Calculated properties

monoclinic KLiBeO₂ (C2/c); r2SCAN; magnetic moment per formula unit 0.00 μB
NbSbO4 (Cc); r2SCAN; magnetic moment per formula unit 0.00 μB
Ca4SeS3 (I-43m); r2SCAN+rVV10; magnetic moment per formula unit 0.00 μB
trigonal Ni₅As₄S₂ (P3̄m1); r2SCAN; magnetic moment per formula unit 0.00 μB
rhombohedral Ti₃IrSe₆ (R3̄); r2SCAN; magnetic moment per formula unit 0.00 μB
orthorhombic RbNa₂AuO₂ (Pnnm); r2SCAN; magnetic moment per formula unit 0.00 μB
D019 Co₃Pt; TASK; magnetic moment per formula unit 6.20 μB
orthorhombic YAc₂O₄(N₃) (Cmmm); r2SCANh; magnetic moment per formula unit 0.00 μB
FePd2Cu (P4/mmm); r2SCAN; magnetic moment per formula unit 0.00 μB
cubic CdSc₄InO₈ (F4̄3m); r2SCAN; magnetic moment per formula unit 0.00 μB
monoclinic FrFeSn₂O₆ (Cm); r2SCAN+U; magnetic moment per formula unit 0.00 μB
tetragonal Fe₄Co (I4/mmm); PBEsol; magnetic moment per formula unit 11.63 μB
rhombohedral Li₄Y₃S₅ (R3̄m); r2SCAN+rVV10; magnetic moment per formula unit 0.00 μB
monoclinic Fe₂Pt₃Al (P2₁/m); r2SCAN; magnetic moment per formula unit 7.07 μB
orthorhombic dicobalt nitride (Pnnm); r2SCAN; magnetic moment per formula unit 0.00 μB
cubic Eu₆Ag₈Cu₁₅ (Fm3̄m); PBE+U (remark: another spin order may be lower); magnetic moment per formula unit 44.72 μB
monoclinic KSr₂PuO₆ (P2₁/c); r2SCAN; magnetic moment per formula unit 1.0 μB
rhombohedral MnPtF₆ (R3̄); PBE; magnetic moment per formula unit 0.00 μB
orthorhombic Ba₂TiSiP₄ (Cmc2₁); r2SCAN; magnetic moment per formula unit 0.00 μB
trigonal MoV₃S₄Se₄ (P3m1); r2SCAN+rVV10 (remark: another spin order may be lower); magnetic moment per formula unit 3.15 μB
orthorhombic Sc₃Sn₇ (Cmmm); r2SCAN; magnetic moment per formula unit 0.00 μB
hexagonal Sc₃Mn₃Sn₂ (P6̄m2); revTPSS (remark: another spin order may be lower); magnetic moment per formula unit 8.78 μB
tetragonal Y₇In₃O₂ (I4/mmm); r2SCAN+rVV10; magnetic moment per formula unit 0.00 μB
tetragonal BeAs₂ (I4₁/amd); r2SCAN; magnetic moment per formula unit 0.00 μB
tetragonal Fe₃Co₄Sn (P4/mmm); LAK; magnetic moment per formula unit 15.98 μB
Mn4TaS8 (Cm); r2SCAN; magnetic moment per formula unit 1.00 μB
cubic BaSrAuAs (F4̄3m); r2SCAN+rVV10; magnetic moment per formula unit 0.00 μB
tetragonal Zr₂TiGa₂ (P4/mbm); r2SCAN (remark: other calculations of this phase find no net moment); magnetic moment per formula unit 2.20 μB
cubic Mg₆VO₈ (Fm3̄m); r2SCAN+U (remark: the magnetic order is undecided); magnetic moment per formula unit 1.00 μB
orthorhombic Rb₂Pd₃Se₄ (Fmmm); r2SCAN; magnetic moment per formula unit 0.00 μB
tetragonal Ti₆Re₂Os₃Hg₅ (P4̄m2); r2SCAN+rVV10; magnetic moment per formula unit 0.00 μB
orthorhombic MgVGaO₄ (Imma); r2SCAN (remark: other calculations of this phase find no net moment); magnetic moment per formula unit 2.00 μB